Calculated properties

We ran r²SCAN on triclinic Gd2SiO4(CO3) in P-1 and found that its electric field gradient Vzz at Si is 1.80 ×10²¹ V/m², its Si quadrupolar asymmetry parameter ηQ is 0.44, its electric field gradient Vzz at C is 3.07 ×10²¹ V/m² and its C quadrupolar asymmetry parameter ηQ is 0.09. We ran r²SCAN+rVV10 on Cs2CeSc2S6 in C2/m and found that its electric field gradient Vzz at Cs is -15.1 ×10²¹ V/m², its Cs quadrupolar asymmetry parameter ηQ is 0.02, its Cs NQCC (absolute value) is 1.25 MHz, its maximum cesium nuclear quadrupole resonance (NQR) frequency is 0.268 MHz, its electric field gradient Vzz at Ce is 8.66 ×10²¹ V/m² and its Ce quadrupolar asymmetry parameter ηQ is 0.04. When monoclinic TeS2 in C2 is calculated with r²SCAN+rVV10, the electric field gradient Vzz at Te is -103 ×10²¹ V/m², the Te quadrupolar asymmetry parameter ηQ is 0.21, the electric field gradient Vzz at S is -20.7 ×10²¹ V/m², the S quadrupolar asymmetry parameter ηQ is 0.78, the S NQCC (absolute value) is 34.8 MHz and the maximum sulfur nuclear quadrupole resonance (NQR) frequency is 19.1 MHz. When triclinic C17H15NO2 in P-1 is calculated with r²SCAN+rVV10, the electric field gradient Vzz at N is -7.59 ×10²¹ V/m², the N quadrupolar asymmetry parameter ηQ is 0.13, the N NQCC (absolute value) is 3.75 MHz and the maximum nitrogen nuclear quadrupole resonance (NQR) frequency is 2.93 MHz. When hexagonal ScZrSnC in P63mc is calculated with r²SCAN, the electric field gradient Vzz at Sc is 1.38 ×10²¹ V/m², the Sc quadrupolar asymmetry parameter ηQ is 0.00, the Sc NQCC (absolute value) is 7.33 MHz, the maximum scandium nuclear quadrupole resonance (NQR) frequency is 1.57 MHz, the electric field gradient Vzz at Zr is 3.61 ×10²¹ V/m² and the Zr quadrupolar asymmetry parameter ηQ is 0.00. When monoclinic Tl2CeCu2S4 in C2/m is calculated with r²SCAN, the electric field gradient Vzz at Tl is -3.36 ×10²¹ V/m², the Tl quadrupolar asymmetry parameter ηQ is 0.04, the electric field gradient Vzz at Cu is -0.82 ×10²¹ V/m², the Cu quadrupolar asymmetry parameter ηQ is 0.77, the Cu NQCC (absolute value) is 4.38 MHz and the maximum copper nuclear quadrupole resonance (NQR) frequency is 2.40 MHz. When monoclinic SrTeO3 in P21/c is calculated with r²SCAN, the electric field gradient Vzz at Sr is -5.28 ×10²¹ V/m², the Sr quadrupolar asymmetry parameter ηQ is 0.22, the Sr NQCC (absolute value) is 38.9 MHz, the maximum strontium nuclear quadrupole resonance (NQR) frequency is 6.46 MHz, the electric field gradient Vzz at Te is -44.3 ×10²¹ V/m² and the Te quadrupolar asymmetry parameter ηQ is 0.10. When hexagonal Rb3Rh2H9 in P63/mmc is calculated with r²SCAN, the electric field gradient Vzz at Rh is -6.14 ×10²¹ V/m² and the Rh quadrupolar asymmetry parameter ηQ is 0.00. When rhombohedral AlSiSe in R-3m is calculated with r²SCAN+rVV10, the electric field gradient Vzz at Al is -3.30 ×10²¹ V/m², the Al quadrupolar asymmetry parameter ηQ is 0.00, the Al NQCC (absolute value) is 11.7 MHz, the maximum aluminum nuclear quadrupole resonance (NQR) frequency is 3.51 MHz, the electric field gradient Vzz at Si is -0.98 ×10²¹ V/m² and the Si quadrupolar asymmetry parameter ηQ is 0.00. We ran r²SCAN on Y3Zn2In9 in Immm and found that its electric field gradient Vzz at Zn is -1.74 ×10²¹ V/m², its Zn quadrupolar asymmetry parameter ηQ is 0.73, its Zn NQCC (absolute value) is 5.14 MHz and its maximum zinc nuclear quadrupole resonance (NQR) frequency is 1.42 MHz. We ran r²SCAN+U+rVV10 on In2CrTiF8 in P-1 and found that its electric field gradient Vzz at In is -5.50 ×10²¹ V/m², its In quadrupolar asymmetry parameter ηQ is 0.31, its In NQCC (absolute value) is 103 MHz, its maximum indium nuclear quadrupole resonance (NQR) frequency is 17.0 MHz, its electric field gradient Vzz at Cr is -2.33 ×10²¹ V/m² and its Cr quadrupolar asymmetry parameter ηQ is 0.21. We ran r²SCAN on cubic Gd4RhIn in F-43m and found that its electric field gradient Vzz at Rh is 10.7 ×10²¹ V/m², its Rh quadrupolar asymmetry parameter ηQ is 0.24, its electric field gradient Vzz at In is 9.37 ×10²¹ V/m², its In quadrupolar asymmetry parameter ηQ is 0.00, its In NQCC (absolute value) is 175 MHz and its maximum indium nuclear quadrupole resonance (NQR) frequency is 29.2 MHz. When orthorhombic SrLaGaO4 in Cmcm is calculated with r²SCAN, the electric field gradient Vzz at Sr is -4.85 ×10²¹ V/m², the Sr quadrupolar asymmetry parameter ηQ is 0.19, the Sr NQCC (absolute value) is 35.8 MHz, the maximum strontium nuclear quadrupole resonance (NQR) frequency is 5.95 MHz, the electric field gradient Vzz at La is -13.1 ×10²¹ V/m² and the La quadrupolar asymmetry parameter ηQ is 0.14. We ran r²SCAN on orthorhombic NiCu5Zn6 in Immm and found that its electric field gradient Vzz at Ni is -0.34 ×10²¹ V/m², its Ni quadrupolar asymmetry parameter ηQ is 0.20, its Ni NQCC (absolute value) is 1.32 MHz and its maximum nickel nuclear quadrupole resonance (NQR) frequency is 0.663 MHz. When monoclinic Ni2RuIr in Cm is calculated with r²SCAN, the electric field gradient Vzz at Ru is -1.51 ×10²¹ V/m², the Ru quadrupolar asymmetry parameter ηQ is 0.57, the Ru NQCC (absolute value) is 16.8 MHz and the maximum ruthenium nuclear quadrupole resonance (NQR) frequency is 4.77 MHz. When URh2Ge2 in I4/mmm is calculated with r²SCAN, the electric field gradient Vzz at Rh is -2.95 ×10²¹ V/m², the Rh quadrupolar asymmetry parameter ηQ is 0.01, the electric field gradient Vzz at Ge is 5.06 ×10²¹ V/m², the Ge quadrupolar asymmetry parameter ηQ is 0.04, the Ge NQCC (absolute value) is 24.0 MHz and the maximum germanium nuclear quadrupole resonance (NQR) frequency is 3.99 MHz. When tetragonal CaAu4Al8Si in P4mm is calculated with r²SCAN, the electric field gradient Vzz at Ca is 2.11 ×10²¹ V/m², the Ca quadrupolar asymmetry parameter ηQ is 0.00, the Ca NQCC (absolute value) is 2.08 MHz, the maximum calcium nuclear quadrupole resonance (NQR) frequency is 0.446 MHz, the electric field gradient Vzz at Si is -1.42 ×10²¹ V/m² and the Si quadrupolar asymmetry parameter ηQ is 0.00. We ran r²SCAN on orthorhombic Sc6C2O in Pnnm and found that its electric field gradient Vzz at C is 0.20 ×10²¹ V/m², its C quadrupolar asymmetry parameter ηQ is 0.10, its electric field gradient Vzz at O is -0.89 ×10²¹ V/m², its O quadrupolar asymmetry parameter ηQ is 0.08, its O NQCC (absolute value) is 0.552 MHz and its maximum oxygen nuclear quadrupole resonance (NQR) frequency is 0.165 MHz. We ran r²SCAN on orthorhombic MgPd5Zn6 in Immm and found that its electric field gradient Vzz at Mg is 1.63 ×10²¹ V/m², its Mg quadrupolar asymmetry parameter ηQ is 0.66, its Mg NQCC (absolute value) is 7.82 MHz and its maximum magnesium nuclear quadrupole resonance (NQR) frequency is 2.19 MHz. When cubic Rb4BaMn3F12 in Im-3m is calculated with r²SCAN+U, the electric field gradient Vzz at Rb is 4.29 ×10²¹ V/m², the Rb quadrupolar asymmetry parameter ηQ is 0.00, the Rb NQCC (absolute value) is 13.8 MHz, the maximum rubidium nuclear quadrupole resonance (NQR) frequency is 6.92 MHz, the electric field gradient Vzz at Ba is 0.00 ×10²¹ V/m² and the electric field gradient Vzz at Mn is -6.00 ×10²¹ V/m². We ran r²SCAN+rVV10 on rhombohedral La8As3PTe4 in R-3m and found that its electric field gradient Vzz at As is 1.00 ×10²¹ V/m², its As quadrupolar asymmetry parameter ηQ is 0.10, its As NQCC (absolute value) is 7.53 MHz, its maximum arsenic nuclear quadrupole resonance (NQR) frequency is 3.77 MHz, its electric field gradient Vzz at P is 0.39 ×10²¹ V/m² and its P quadrupolar asymmetry parameter ηQ is 0.00. When C7H7Br in P21 is calculated with r²SCAN+rVV10, the electric field gradient Vzz at Br is 69.8 ×10²¹ V/m², the Br quadrupolar asymmetry parameter ηQ is 0.02, the Br NQCC (absolute value) is 521 MHz and the maximum bromine nuclear quadrupole resonance (NQR) frequency is 260 MHz. When tetragonal Ca2Sc4Sb3O2 in I4/mmm is calculated with r²SCAN, the electric field gradient Vzz at Ca is -0.72 ×10²¹ V/m², the Ca quadrupolar asymmetry parameter ηQ is 0.00, the Ca NQCC (absolute value) is 0.708 MHz, the maximum calcium nuclear quadrupole resonance (NQR) frequency is 0.152 MHz, the electric field gradient Vzz at Sc is -3.69 ×10²¹ V/m² and the Sc quadrupolar asymmetry parameter ηQ is 0.96. We ran r²SCAN on ZnTeO3 in Pbca and found that its electric field gradient Vzz at Zn is -3.45 ×10²¹ V/m², its Zn quadrupolar asymmetry parameter ηQ is 0.73, its Zn NQCC (absolute value) is 10.2 MHz, its maximum zinc nuclear quadrupole resonance (NQR) frequency is 2.81 MHz, its electric field gradient Vzz at Te is -46.4 ×10²¹ V/m² and its Te quadrupolar asymmetry parameter ηQ is 0.12.